{"compound": "Ba3CaRu2O9", "space_group": "P-3m1", "method": "DFT (r2SCAN)", "field gradient Vzz (Ca) [×10²¹ V/m²]": -0.70, "field gradient's asymmetry (Ca)": 0.00, "quadrupole coupling size (Ca) [MHz]": 0.693, "highest NQR line (Ca) [MHz]": 0.149, "field gradient Vzz (Ru) [×10²¹ V/m²]": -0.82, "field gradient's asymmetry (Ru)": 0.00}
{"compound": "AcAg2Ge2", "space_group": "I4/mmm", "method": "DFT (r2SCAN)", "field gradient Vzz (Ac) [×10²¹ V/m²]": 6.75, "field gradient's asymmetry (Ac)": 0.00, "field gradient Vzz (Ag) [×10²¹ V/m²]": -3.24, "field gradient's asymmetry (Ag)": 0.00, "field gradient Vzz (Ge) [×10²¹ V/m²]": 6.64, "field gradient's asymmetry (Ge)": 0.00}
{"compound": "KMgInBr6", "space_group": "P-31c", "method": "r2SCAN+rVV10", "field gradient Vzz (K) [×10²¹ V/m²]": -0.68, "field gradient's asymmetry (K)": 0.00, "quadrupole coupling size (K) [MHz]": 0.992, "highest NQR line (K) [MHz]": 0.496, "field gradient Vzz (Mg) [×10²¹ V/m²]": 0.00, "field gradient Vzz (In) [×10²¹ V/m²]": -0.13}
{"compound": "MnPd2Cu", "space_group": "I4/mmm", "method": "DFT (r2SCAN)", "field gradient Vzz (Mn) [×10²¹ V/m²]": -1.16, "field gradient's asymmetry (Mn)": 0.00, "quadrupole coupling size (Mn) [MHz]": 9.26, "highest NQR line (Mn) [MHz]": 2.78, "field gradient Vzz (Pd) [×10²¹ V/m²]": 5.24, "field gradient's asymmetry (Pd)": 0.00}
{"compound": "La3YRu2", "space_group": "C2/m", "method": "DFT (r2SCAN)", "field gradient Vzz (Y) [×10²¹ V/m²]": -0.75, "field gradient's asymmetry (Y)": 0.15}
{"compound": "YNbPt6", "space_group": "P4/mmm", "method": "DFT (r2SCAN)", "field gradient Vzz (Y) [×10²¹ V/m²]": 1.25, "field gradient's asymmetry (Y)": 0.00, "field gradient Vzz (Nb) [×10²¹ V/m²]": -0.76, "field gradient's asymmetry (Nb)": 0.00, "quadrupole coupling size (Nb) [MHz]": 5.92, "highest NQR line (Nb) [MHz]": 0.987}
{"compound": "ScNb2Co9", "space_group": "R-3m", "method": "DFT (r2SCAN)", "field gradient Vzz (Sc) [×10²¹ V/m²]": 2.90, "field gradient's asymmetry (Sc)": 0.00, "quadrupole coupling size (Sc) [MHz]": 15.4, "highest NQR line (Sc) [MHz]": 3.30, "field gradient Vzz (Nb) [×10²¹ V/m²]": 6.32, "field gradient's asymmetry (Nb)": 0.00}
{"compound": "Fe2CoGaN", "space_group": "P4/mmm", "method": "DFT (r2SCAN)", "field gradient Vzz (Fe) [×10²¹ V/m²]": -6.83, "field gradient's asymmetry (Fe)": 0.56, "field gradient Vzz (Co) [×10²¹ V/m²]": -1.35, "field gradient's asymmetry (Co)": 0.00, "quadrupole coupling size (Co) [MHz]": 13.7, "highest NQR line (Co) [MHz]": 2.94}
{"compound": "Tl2BaNb2O7", "space_group": "C2/m", "method": "r2SCAN+rVV10", "field gradient Vzz (Nb) [×10²¹ V/m²]": -7.31, "field gradient's asymmetry (Nb)": 0.24, "quadrupole coupling size (Nb) [MHz]": 56.6, "highest NQR line (Nb) [MHz]": 9.38}
{"compound": "ZrMnGe2", "space_group": "P4/nmm", "method": "DFT (r2SCAN)", "field gradient Vzz (Zr) [×10²¹ V/m²]": -2.21, "field gradient's asymmetry (Zr)": 0.00, "quadrupole coupling size (Zr) [MHz]": 9.41, "highest NQR line (Zr) [MHz]": 2.82, "field gradient Vzz (Mn) [×10²¹ V/m²]": 2.10, "field gradient's asymmetry (Mn)": 0.00}
{"compound": "KPuBr6", "space_group": "R-3", "method": "r2SCAN+U", "field gradient Vzz (K) [×10²¹ V/m²]": 0.153, "field gradient's asymmetry (K)": 0.02, "quadrupole coupling size (K) [MHz]": 0.224, "highest NQR line (K) [MHz]": 0.112, "field gradient Vzz (Br) [×10²¹ V/m²]": 20.5, "field gradient's asymmetry (Br)": 0.08}
{"compound": "V4WMn", "space_group": "P2/m", "method": "DFT (r2SCAN)", "field gradient Vzz (W) [×10²¹ V/m²]": 9.75, "field gradient's asymmetry (W)": 0.99, "field gradient Vzz (Mn) [×10²¹ V/m²]": 0.78, "field gradient's asymmetry (Mn)": 0.19, "quadrupole coupling size (Mn) [MHz]": 6.21, "highest NQR line (Mn) [MHz]": 1.85}
{"compound": "TlSn2VBr8", "space_group": "P-1", "method": "r2SCAN+U+rVV10", "field gradient Vzz (Tl) [×10²¹ V/m²]": -12.2, "field gradient's asymmetry (Tl)": 0.64, "field gradient Vzz (Sn) [×10²¹ V/m²]": -6.77, "field gradient's asymmetry (Sn)": 0.25, "field gradient Vzz (V) [×10²¹ V/m²]": -6.38, "field gradient's asymmetry (V)": 0.19}
{"compound": "La2Cu6P5", "space_group": "I4/mmm", "method": "DFT (r2SCAN)", "field gradient Vzz (La) [×10²¹ V/m²]": 3.51, "field gradient's asymmetry (La)": 0.00, "quadrupole coupling size (La) [MHz]": 17.5, "highest NQR line (La) [MHz]": 3.74}
{"compound": "SrMg6Cu6", "space_group": "Immm", "method": "DFT (r2SCAN)", "field gradient Vzz (Sr) [×10²¹ V/m²]": 2.31, "field gradient's asymmetry (Sr)": 0.03, "quadrupole coupling size (Sr) [MHz]": 17.0, "highest NQR line (Sr) [MHz]": 2.84}
{"compound": "Rb2BaP2O6", "space_group": "C2/m", "method": "DFT (r2SCAN)", "field gradient Vzz (Rb) [×10²¹ V/m²]": 2.36, "field gradient's asymmetry (Rb)": 0.21, "quadrupole coupling size (Rb) [MHz]": 7.63, "highest NQR line (Rb) [MHz]": 3.84, "field gradient Vzz (Ba) [×10²¹ V/m²]": -3.57, "field gradient's asymmetry (Ba)": 0.29}